Computed values

Crystal & Symmetry & Method & Elastic tensor component C46 [GPa] \\
\hline
CaIrO4 & P2_1 & r²SCAN & -17.4 \\